LiLa2Ni4Ge3 (P4mm, no. 99) / DFT (r2SCAN) / unit cell volume (10 atoms) 174.0 Å³
La2S3 (R-3) / DFT (r2SCAN) / cell volume (hexagonal axes) 948.9 Å³ / number of formula units Z 6
Pd6Ge2Si (P-6, no. 174) / DFT-PBEsol / unit-cell volume (9 atoms) 130.4 Å³ / volume per atom 14.49 Å³
Rb2ZrBr5Cl (I4mm, no. 107) / MS1 / volume of the unit cell (18 atoms) 643.9 Å³ / volume per atom 35.77 Å³
Ga3BN2Sb2 (Pm, no. 6) / HSE06+D3(BJ) / volume of the conventional unit cell (Z = 1) 126.1 Å³ / volume per atom 15.77 Å³
LiCeNp2Se4 (P2/m, no. 10) / DFT (r2SCAN) / volume of the unit cell 207.5 Å³ / number of formula units Z 1
HfRhBi (Pnma, no. 62) / r2SCAN+rVV10 / volume of the unit cell (12 atoms) 249.8 Å³
TiRhGe (P-62m, no. 189) / DFT (r2SCAN) / conventional cell volume 135.6 Å³ / number of atoms in the cell 9 / volume per atom 15.07 Å³
NbNi4 (I4/m) / r2SCAN+rVV10 / volume of the conventional unit cell (10 atoms) 116.5 Å³
CdBeSSe (P3m1, no. 156) / vdW-DF-cx / conventional cell volume 251.3 Å³ / number of atoms in the cell 12 / volume per atom 20.95 Å³
half-Heusler titanium nickel tin / r2SCAN+rVV10 / conventional cell volume (Z = 4) 204.1 Å³
InAlSb2 (P-4m2, no. 115) / SevenNet-l3i5 (machine-learned potential) / cell volume V (4 atoms) 132.8 Å³
Ti4GaC2 (P6_3/mmc, no. 194) / DFT (r2SCAN) / unit cell volume 188.0 Å³ / number of atoms in the cell 14
AuSnAs (P3m1, no. 156) / r2SCAN+rVV10 / unit-cell volume (Z = 1) 64.52 Å³ / volume per atom 21.51 Å³
Na2AuH3 (Immm, no. 71) / DFT (r2SCAN) / unit cell volume (Z = 2) 164.3 Å³
Ca2Cu3PdGe2P2 (C2, no. 5) / DFT-PBEsol / volume of the conventional unit cell 325.7 Å³ / number of formula units Z 2